ZnSnF4 [C2/c]
functional: DD-RSH-CAM with spin-orbit coupling
computed excess of the least direct gap over the band gap by DD-RSH-CAM: 0.00 eV

monoclinic AlPO4 [Pm]
functional: DD-RSH-CAM
computed excess of the least direct gap over the band gap by DD-RSH-CAM: 0.00 eV